First-principles data

| Crystal | Symmetry | System | Method | Remark | Result | measured |
|---|---|---|---|---|---|---|
| L12 Pd3Fe | - | Zr incorporated on the Fe sublattice, sublattice concentration 1/8 | GGA-PBEsol | - | mean density of states in a window of roughly ±0.4 eV centred on EF 0.986 states/eV per atom; DOS spin polarization near EF -41.29 %; maximum local spin moment 3.360 μB | - |
| VB | I4_1/amd | P = 10 GPa | HSE | - | mean density of states in a window of roughly ±0.2 eV centred on EF 0.226 states/eV per atom | - |
| Fd-3m MgAl2O4(100) on Pnma LaAsTe(001) | - | - | r2SCAN+rVV10 with HSE06 band edges | - | valence band offset (film relative to the substrate) -4.74 eV; conduction band offset (film relative to the substrate) 2.08 eV | - |
| AgAu2RhSc4 | R-3m | (11-20) face, 11.8 Å slab | r²SCAN | - | mean density of states in a window of roughly ±0.2 eV centred on EF 0.726 states/eV per atom | - |
| Bi3Ba7O2 | I4/mmm | - | rev-vdW-DF2 | - | density ρ 6.44 g/cm3; decomposition energy ΔEd (compound minus competing phases) 12 meV/atom; DOS(EF) 0.39 per eV per atom | - |
| Rh13Ni3 | Amm2 | - | r²SCAN | - | magnetic moment per atom 0.7 μB per atom | - |
| Ga2Pt8V | C2/m | - | r²SCAN | - | Bader partial charge averaged over V sites 1.44 e; Bader partial charge averaged over Pt sites -0.42 e; Bader partial charge averaged over Ga sites 0.94 e | - |
| tetragonal BaTe2(100)/hexagonal MoSe2(0001) | - | - | r2SCAN+rVV10 | - | ideal work of separation (W_sep) 0.310 J m⁻²; minimum distance across the interface d_min 3.07 Å; interfacial dipole energy -0.0196 eV | - |
| InCuCoHf | F-43m | - | r²SCAN | - | electronic density of states at the Fermi level N(EF) 0.32 per eV per atom | - |
| HfSr6O8 | Fm-3m | (100) face, O termination above Sr4O2, from the bulk band edges | HSE | - | CBM depth below vacuum -0.3 eV | - |
| Cr5B | I4/mmm | - | r²SCAN | - | ΔEf 0.1 eV per atom | - |
| TiGeSe4 | Cmc2_1 | - | r2SCAN+rVV10 and r2SCAN | - | C44 17.5 GPa; C55 29.1 GPa; C66 15.6 GPa | - |
| RuCs3F6 | C2/m | - | r²SCAN | - | magnetic moment per atom 0.1 μB per atom | - |
| ordered In0.8Al0.2As0.8Sb0.2 | Cm | - | r2SCAN-L | - | average volume per atom 29 A^3/atom | - |
| Fr3AlGe2O7 | C2/c | - | r²SCAN | - | absolute value of the nuclear quadrupole coupling constant of germanium 42.1 MHz; frequency of the uppermost Ge NQR line 6.84 MHz | - |
| Ac5O10Se2Cl3 | C2/m | - | r²SCAN | - | computed Eg 4.0 eV | - |
| tetragonal TiPbO3 | P4mm | at the r2SCAN geometry | B3LYP | it relaxed far from the starting structure | computed minimum direct band gap 4.52 eV | - |
| Be4H7Br | Pmn2_1 | - | r²SCAN | - | conduction-band effective mass 0.64 mₑ | - |
| tiemannite (HgSe) | - | - | optB86b-vdW | - | ΔEf -0.1 eV per atom | formation enthalpy = -59.413 kJ/mol (sphalerite, 298 K) |
| InAl2P3 | Cc | Al vacancy, site 4a at 0.0 0.25 0.5 | HSE | - | triple acceptor level (3-/2-) above Ev 1.53 eV; triple acceptor level (3-/2-) below Ec 0.79 eV | - |
| PtK2Te3O12 | R-3m | - | r²SCAN | - | Bader partial charge averaged over K sites 0.92 e; Bader partial charge averaged over Pt sites 1.75 e; Bader partial charge averaged over Te sites 3.47 e; Bader partial charge averaged over O sites -1.16 e | - |
| BiIn | P4/mmm | - | GGA-PBEsol | - | density ρ 9.39 g/cm3; decomposition energy ΔEd (compound minus competing phases) 37 meV/atom; DOS(EF) 0.55 per eV per atom | - |
| CoCr2Ge | P4/mmm | - | PBEsol+DMFT | - | maximum long-time d-shell magnetic moment in the paramagnetic phase 0.323 μB; largest instantaneous d-shell moment m_inst 1.972 μB; quasiparticle mass enhancement 1.434 | - |
| Ni5OF8 | P-1 | - | r2SCAN+U | - | maximum local magnetic moment 1.75 μB; μ0M 0.00 T; FM stabilisation energy against the most favourable competing order -17 meV per magnetic atom | - |
| YAsO3 | R3m | - | r²SCAN | - | closest As–O contact distance 1.80 Å; closest Y–O contact distance 2.19 Å | - |
| CrAg2F8 | P-1 | - | r²SCAN | - | average volume per atom 14 A^3/atom | - |
| CuAgSr2S2F2 | P-4m2 | - | r2SCAN shifted to the HSE06 gap | - | computed absorption edge offset above Eg 0.04 eV; optical absorption edge at 10 μm⁻¹ (direct transitions only) 4.09 eV; α_dir(589 nm) 0.00 per μm; limiting efficiency of a 0.5-micrometre-thick solar cell based on the direct absorption spectrum 11.4 % | - |
| Ca2GeO4 | Pnma | N on O's site, site 4c at 0.41 0.25 0.26 | r2SCAN with HSE06 band edges | - | 300 K emission peak width (FWHM) for capture of a VBM hole by the -1 charge state 0.64 eV | - |
| LaNiIrGe2 | P4/nmm | - | r²SCAN | - | C11 248 GPa; C12 83.6 GPa; C13 98.1 GPa; C33 211 GPa; C44 88.7 GPa; C66 73.4 GPa | - |
| orthorhombic perovskite ScTbO3 | - | - | r²SCAN | without LO-TO splitting | top zone-centre optical mode 669 cm⁻¹ | - |
| ZrTi2Sr3O9 | P-3m1 | - | G0W0+BSE | - | lowest direct exciton binding energy 0.582 eV; lowest bright exciton energy 3.949 eV; n at 589 nm including e–h interaction 2.228 | - |
| MgRhP | P-62m | - | r²SCAN | - | Rh 4d contribution to N(EF) in states per eV per Rh atom 0.41; P 3p contribution to N(EF) in states per eV per P atom 0.22 | - |